Simulation summary

Task: estimate the first-order quasi-harmonic phonons in HSE06 (with r2SCAN's k-mesh correction) result for CaLu2O4 [Pnma].
Answer: Reuss bulk modulus at 300 K by HSE06 120.0 GPa, mean linear thermal expansion from 300 to 1000 K by HSE06 12.68 10⁻⁶/K, mean linear thermal expansion at 300 K by HSE06 11.5 10⁻⁶/K, mean Grüneisen parameter at 300 K by HSE06 1.63, heat capacity at constant pressure at 300 K by HSE06 147.7 J/(mol K) and thermal pressure coefficient at 300 K by HSE06 4.19 MPa/K